Computed values

| formula | theory | remark | result |
|---|---|---|---|
| AgIn with 5 of 10 In atoms replaced by Pb | DFT (r2SCAN) | it fails the test of stability | volume change on formation from the elements -0.0938 %; energy of formation ΔEf 0.0588 eV/atom; energy above the convex hull of competing phases 0.101 eV/atom |
| Pt₃In with Co substituted for 2 of the 15 Pt atoms and Sb for 1 of the 5 In atoms | DFT (r2SCAN) | - | volume change on formation from the elements -10.52 %; energy of formation ΔEf -0.3600 eV/atom; energy above the convex hull of competing phases 0.0430 eV/atom |
| Ni2Ga with Cu on 1 of 16 Ni sites | DFT (r2SCAN) | it fails the test of stability | volume change on formation from the elements -15.2 %; energy of formation ΔEf -0.322 eV/atom; energy above the convex hull of competing phases 0.0047 eV/atom |
| Cu₇In₃ with 5 of 12 In atoms replaced by Pb | DFT (r2SCAN) | it fails the test of stability | volume change on formation from the elements -8.22 %; energy of formation ΔEf 0.0626 eV/atom; energy above the convex hull of competing phases 0.085 eV/atom |
| Au₂Bi(s) | DFT (r2SCAN) | - | volume change on formation from the elements -10.1 %; energy of formation ΔEf 5.16 kJ/mol; energy above the convex hull of competing phases 5.1 kJ/mol; Young's modulus 64.0 GPa; volume modulus of elasticity 111 GPa; shear modulus 23 GPa |
| Pt3Sn with Zn on 6 of 15 Pt sites | DFT (r2SCAN) | it fails the test of stability | volume change on formation from the elements -4.19 %; energy of formation ΔEf -0.4216 eV/atom; energy above the convex hull of competing phases 0.1948 eV/atom |